First-principles data

Compound  Symmetry  System  Method  Lowest optical-branch frequency at the BZ center (negative for an imaginary mode) [cm-1]
Cl4Cs2Yb  I4/mmm, #139  +1.5% biaxial strain in the (001) plane, other dimensions held  GGA-PBEsol  34.43